Computed values

We ran EAM (force field) on palladium (Fd-3m, #227) and found that its unit cell volume (24 atoms) is 372.9 Å³.
We ran DFT-r2SCAN on NiW (Pm-3m, #221) and found that its unit cell volume is 26.39 Å³ and its number of atoms in the cell is 2.